Task: estimate the PBE0 result for the Y-W pair (Y_Zr–W_Hf) in ordered Hf0.5Zr0.5O2 (Pc) (long-range-ordered alloy) (remark: some electrons of W_Hf–Y_Zr(-5) may be the host's own; some electrons of W_Hf(-4) may be the host's own).
Answer: complex binding energy for W_Hf^{-4} + Y_Zr^{-1} -> (W_Hf-Y_Zr)^{-5} (energy released on pairing) -0.36 eV